Simulation summary

MnTiO4 in I41md by r2SCAN+U → E_f -2.55 eV/atom
ZrCu2Te3 in C2/m by HSE06+SOC → hole effective mass along the heaviest direction 0.92 m₀, hole density-of-states effective mass 0.40 m₀, effective density of states for holes at room temperature 6.2e+18 cm^-3
Zn2Er in Imma by DFT (r2SCAN) → incompressibility 78 GPa
RhPt2Si in Fmmm by DFT (r2SCAN) → maximum ρλ over the transport axes 17.9 ×10⁻¹⁶ Ω m²
KTe4 in P21/c by r2SCAN+rVV10 → E_f -0.41 eV/atom
ordered LiSr0.5Ca0.5As in P-3m1 by DFT (r2SCAN) → volume per atom 22.1 Å3/atom
Al3AuIr2Hf3 in P-62m by DFT (r2SCAN) → computed Eg (with SOC) 0.00 eV
Sn3Pd2Ba3 in Cmcm by DFT (r2SCAN) → occupation n_5p per Sn atom 3.3, barycentre of the filled part of the Sn 5p band referenced to the Fermi energy -1.89 eV
MoBiO4 in Pna2_1 by hybrid DFT (HSE06) → largest atomic magnetic moment 0.45 Bohr magnetons, saturation magnetic polarisation Js 0.14 T
AuCa3Sr in P2_1/m by DFT (r2SCAN) → Fermi-level DOS projected onto Sr 4d orbitals (per eV per Sr atom) 0.84, Fermi-level DOS projected onto Ca 3d orbitals (per eV per Ca atom) 0.54, Fermi-level DOS projected onto Au 5d orbitals (per eV per Au atom) 0.029
InAu3O6 in C2/m by strained cells' levels (r2SCAN, without spin-orbit coupling) → electron deformation potential 4.8 eV
PbGeTe6 in P4/mmm, +1.6% biaxial strain in the (110) plane by TM → DOS near EF (about ±0.2 eV) 0.404 states/eV per atom